Task: estimate the r2SCAN result for TiTa5W6 in Immm.
Answer: elastic stiffness C11 337 GPa, elastic stiffness C12 194 GPa, elastic stiffness C13 210 GPa, elastic stiffness C22 355 GPa, elastic stiffness C23 192 GPa and elastic stiffness C33 337 GPa

Task: estimate the r2SCAN+rVV10 and r2SCAN result for Ba$_2$Sr$_2$BiSbO in No. 107.
Answer: elastic stiffness C11 82.7 GPa, elastic stiffness C12 26.8 GPa, elastic stiffness C13 21.1 GPa, elastic stiffness C33 66.8 GPa, elastic stiffness C44 20.3 GPa and elastic stiffness C66 41.0 GPa